Calculated properties

With r2SCAN-L, we obtain for hexagonal CuErGe in P63/mmc, No. 194 a calculated band gap Eg of 0.00 eV.
Calculations on hexagonal In2HgSe2 in P-6m2, No. 187 with r2SCAN+rVV10 yield a crystallographic density Dx of 6.34 g/cm^3, a formation energy with respect to competing phases of 54 meV per atom and a cohesive energy Ec of 2.74 eV per atom.
Calculations on Al on the Sn site in tetragonal SnZn2SiAs4 in I-4, No. 82 with r2SCAN with HSE06 band edges yield a (0/−) acceptor level above the valence band of 0.02 eV and a (0/−) acceptor level below the conduction band of 1.34 eV.
With r2SCAN meta-GGA, we obtain for a (100)-oriented surface of tetragonal SnPdAu2 in I-4m2, No. 119 (8.2 Å slab) an avg. NN distance rNN of 2.819 Å, a vertical distance between the film's topmost and bottommost nuclei of 6.418 Å and a minimum atomic pair distance r_min of 2.739 Å.